| formula | symmetry | case | method | remark | result |
|---|---|---|---|---|---|
| tetragonal Sc₂AgSn | P4/mmm, No. 123 | - | r²SCAN | - | average atomic basin volume of scandium from Bader analysis 13.0 Å^3; average atomic basin volume of silver from Bader analysis 26.9 Å^3; average atomic basin volume of tin from Bader analysis 32.1 Å^3 |
| TiSi2-type RuAl₂(001) covered by cubic ZnSe(111)A | - | - | r²SCAN+rVV10 | - | separation work 1.39 J/m²; shortest nearest-neighbor distance across the interface 2.31 Å; dipole-induced potential shift at the interface 1.29 eV |
| rhombohedral CrVS₃ | R3̄, No. 148 | - | r²SCAN | - | linear pressure coefficient of Eg -11.6 meV/GPa; calculated change in band gap per unit volumetric strain 1.10 eV; calculated change in the smallest direct energy gap per unit volumetric strain 1.10 eV; volume scaling exponent of the magnetic moment 0.56; bulk modulus −V(∂P/∂V) 94.8 GPa |
| orthorhombic Y₃Sb₂Se | Immm, No. 71 | - | r²SCAN+rVV10 | - | electron occupation of the 4d subshell per yttrium atom 2.0; electron occupation of the 5s subshell per antimony atom 1.5; normalized first moment of the occupied Sb 5s projected density of states about EF -9.91 eV; electron occupation of the 5p subshell per antimony atom 3.9; normalized first moment of the occupied Sb 5p projected density of states about EF -2.98 eV; electron occupation of the 4p subshell per selenium atom 4.7 |
| LaFe2GeSi | I4mm | - | r²SCAN | - | bulk modulus K 105 GPa |
| orthorhombic Cs₂LiInP₂ | Ibam, No. 72 | - | r²SCAN+rVV10 | - | E(VB) − E(VB−1) 0.10 eV |
| trigonal CdTiWO₆ | P3̄1c, No. 163 | - | PET-MAD-S 1.6 (machine-learned potential) | - | min. optical phonon freq. at Γ (imag. as negative) -96.36 1/cm |
| Ca3AgHf3F20 | P63/m | - | r²SCAN shifted to the HSE06 gap | - | calculated absorption onset relative to the band gap 0.01 eV; direct absorption edge (α = 10 μm⁻¹) 2.84 eV; direct absorption coefficient at 589 nm 0.00 per μm; photovoltaic efficiency limit of a 0.5 μm film from direct optical transitions 6.4 % |
| hexagonal Nd₃MnGaS₇ | P6₃, No. 173 | - | r²SCAN | - | total mag. moment w/o 4f contribution 0.00 μB per formula unit |
| monoclinic CaFeTaO₅ | C2/c, No. 15 | - | r²SCAN+U | has imaginary modes | largest imaginary phonon frequency -23 1/cm; frequency of the highest phonon mode 902 1/cm |
| YFe6Al6 | Immm | - | r²SCAN | - | EFG Vzz (Y) -3.28 ×10²¹ V/m²; asymmetry parameter of the electric field gradient at Y 0.12 |
| monoclinic Tl₃PuS₃ | P2₁/m, No. 11 | - | r²SCAN+rVV10 | - | energy separation between the spin-up and spin-down valence band maxima 1.23 eV; fully spin-polarised energy range at the bottom of the conduction band 0.05 eV |
| Al2PAs | P3m1 | -2.4% biaxial strain in the (0001) plane | HSE06 | - | calculated minimum direct band gap 3.118 eV; energy difference ΔE with respect to the unstrained lattice 15.37 meV atom⁻¹; ⟨σ∥⟩ (tension positive) -4.858 GPa |
| rhombohedral Cu₂PbCl₆ | R3, No. 146 | - | HSE06+D3(BJ) | - | min. optical phonon freq. at Γ (imag. as negative) 61.38 1/cm |
| orthorhombic K₅Tl₃O | Cmcm, No. 63 | - | r²SCAN shifted to the HSE06 gap+SOC | - | static index of refraction (electronic only) 3.80; ε∞ 14.4; real part of the complex refractive index at 589 nm 2.74; birefringence Δn at long wavelengths 0.975; double refraction for 589 nm light 0.192; direct absorption edge (α = 1 μm⁻¹) 0.65 eV |
| monoclinic Hg₂Zn₄TeSSe₄ | C2, No. 5 | strained +1.2% in shear between [100] and [010] | DD-r²SCANH | - | calculated band gap Eg 1.4 eV |
| triclinic BaAg₂SiTe₃Se | P1, No. 1 | n-type carriers | r²SCAN+SOC | The undoped crystal's own electrons and holes change the coefficient by 10 μV/K or more up to 10¹⁸ per cm³ at 300 K, up to 10¹⁹ at 600 K and up to 10¹⁹ at 900 K, and the second set's often at heavier doping and lower temperature too. Those values, of which some even have their sign reversed, hang on the gap, and on giving electrons and holes the same relaxation time. r2SCAN usually makes a gap too narrow. HSE06 gives these bands a gap of 0.55 eV | maximum power factor per unit relaxation time (PF/τ) for Seebeck magnitudes ≥ 100 μV/K at 300 K 2.8 ×10¹⁰ W/(m K² s); maximum power factor per unit relaxation time (PF/τ) for Seebeck magnitudes ≥ 100 μV/K at 600 K 7.4 ×10¹⁰ W/(m K² s); maximum power factor per unit relaxation time (PF/τ) for Seebeck magnitudes ≥ 100 μV/K at 900 K 17 ×10¹⁰ W/(m K² s) |
| BaPb(BO3)2 | R-3 | - | r²SCAN shifted to the HSE06 gap | - | static index of refraction (electronic only) 1.84; ε∞ 3.39; real part of the complex refractive index at 589 nm 1.89; birefringence Δn at long wavelengths 0.110; double refraction for 589 nm light 0.130; constringence 24 |
| Sc3GaO | Pmmm | - | r²SCAN | - | formation enthalpy -1.6 eV/atom |
| C14H8AgN3O3 | P-1 | - | r²SCAN+rVV10 | - | hole mass along an axis tilted 4° from [110] 6.9 m₀; mh at 13° to the (001) plane normal 23 m₀ |
| monoclinic CaZrSi₆O₁₅·2H₂O | C2/m, No. 12 | - | r²SCAN | - | electron band mass 3.10 m₀ |
| cubic Y₂O₃(110) covered by c-BN(110) | - | - | r²SCAN+rVV10 | - | separation work 1.88 J/m²; shortest nearest-neighbor distance across the interface 1.47 Å; dipole-induced potential shift at the interface 3.14 eV |
| tetragonal SrAg₃Ga (100) surface | I4mm, No. 107 | d_slab = 9.4 Å | LDA | - | work function φ 3.9 eV |
| Fm-3m YSb(100) on R-3m CaCN2(01-12) | - | - | r²SCAN+rVV10 | this method failed a lab check: work of separation | separation work 0.617 J/m² |
| tetragonal La₅AsTe₄ | I4/mmm, No. 139 | - | PBEsol+SOC | - | energy below which phonons contribute half of the electrical resistivity at 77 K 10 meV |
| amorphous ScTaO4 on Si | - | - | r²SCAN with hybrid band edges | a learned potential made the glass; this method failed its lab check | conduction-edge offset (barrier for electrons) 0.78 eV; valence-edge offset (barrier for holes) 3.846 eV |
| trigonal CuAuBi | P3̄m1, No. 164 | - | r²SCAN+rVV10 | - | electron occupation of the 3d subshell per copper atom 9.8; normalized first moment of the occupied Cu 3d projected density of states about EF -2.64 eV; electron occupation of the 5d subshell per gold atom 9.6; normalized first moment of the occupied Au 5d projected density of states about EF -5.02 eV; electron occupation of the 6s subshell per bismuth atom 1.9; normalized first moment of the occupied Bi 6s projected density of states about EF -10.94 eV |
| rhombohedral Sr₂Ca(AsO₄)₂ | R3̄m, No. 166 | n-type carriers | HSE06+SOC | - | thermopower at 300 K for a doping level of 1e+18 cm⁻³ -379 μV K⁻¹; thermopower at 300 K for a doping level of 1e+19 cm⁻³ -191 μV K⁻¹; thermopower at 300 K for a doping level of 1e+20 cm⁻³ -57 μV K⁻¹ |
| amorphous Si95H5 at 2.219 g/cm³ | - | - | r²SCAN+rVV10 | a learned potential made the glass | Young's modulus of elasticity 109.446 GPa; mean nearest-neighbour bond distance 2.364 Å; formation energy per atom 0.263 eV/atom; pressure (p) -0.773 GPa |
| trigonal Ra₃ZnGe₂O₈ | P3̄m1, No. 164 | - | r²SCAN | - | energy above the convex hull 53 meV atom⁻¹; atomization energy per atom 4.97 eV/atom; crystal density 7.60 g cm⁻³; ΔHf (incl. SOC) -2.369 eV/atom |
| orthorhombic (ClF₂)(BF₄) | Amm2, No. 38 | (010) slab | r²SCAN+rVV10 | - | specific surface energy 0.1 J/m² |
| Ni3Zn | C2/m | - | r²SCAN | - | EFG Vzz (Zn) 2.50 ×10²¹ V/m²; asymmetry parameter of the electric field gradient at Zn 0.27; magnitude of the Zn quadrupole coupling constant 7.37 MHz; highest Zn NQR frequency 2.18 MHz |